formula  space group  system  theory  remark  result  experimental value
Li2GeO3  Cmc21  -  r2SCAN  the crystal is unstable  onset voltage of reduction relative to lithium 1.73 V  -
Na3VSe4  I-43m  -  LDA  -  theoretical bandgap 0.5 eV  -
B6P  R-3m  -  WC  -  theoretical bandgap 2.4 eV  band gap = 3.3 eV (300 K, indirect)
hexagonal Bi3Zr5As  P6_3/mcm, No. 193  -  a learned potential, quasi-harmonic to first order, on a structure that the potential relaxed and DFT didn't  -  αL (directional avg., 300 K, ML potential) 10.9 ×10⁻⁶ K⁻¹; average linear CTE (300–1000 K, MLIP) 11.2 ×10⁻⁶ K⁻¹; Grüneisen parameter γ at 300 K (MLIP) 1.91; (∂P/∂T)_V at 300 K from a machine-learned interatomic potential 3.47 MPa/K; linear thermal expansion coefficient along the a axis at 300 K from a machine-learning potential 8.6 ×10⁻⁶ K⁻¹; MLIP-predicted axial thermal expansion coefficient αb at 300 K 8.6 ×10⁻⁶ K⁻¹  -
Al3PAs2  I-4m2  -  PBEsol  -  density ρ 3.282 g/cc; ⟨dNN⟩ 2.420 Å; lattice constant a 3.970 Å; unit cell dimension c 16.80 Å; average nearest-neighbor distance at the 4-coordinate As site 2.449 Å  -
trigonal WAlGaO6  P312, No. 149  -  r2SCAN with spin-orbit coupling  -  r²SCAN band gap including spin–orbit coupling 2.50 eV  -
rhombohedral NbOsNa2O6  R-3, No. 148  -  r2SCAN  -  density ρ 6.14 g/cc; decomposition energy (negative if stable) -1 meV per atom; atomisation energy per atom 5.47 eV atom⁻¹  -
rhombohedral ScFeO3  R-3, No. 148  -  r2SCAN+U  -  heat of formation -2.8 eV atom⁻¹  -
trigonal Be4CrV  P-3m1, No. 164  -  r2SCAN  -  heat of formation -0.2 eV atom⁻¹  -
tetragonal CdCl2  P4/nmm, No. 129  (113)-oriented surface  r2SCAN+rVV10  -  depth of the valence band maximum below the vacuum level in semilocal DFT 8.39 eV; surface electron affinity at the semilocal level 6.01 eV  -
cubic TlCl  Fm-3m, No. 225  -  GW (G₀W₀@LDA)  -  theoretical bandgap 4.0 eV  TlCl (cubic, Pm-3m): band gap = 3.2 eV
cubic Fe3Si  Pm-3m, No. 221  element: Fe  r2SCAN, contact part  -  contact contribution to the magnetic hyperfine field at the Fe site 21.0 T  -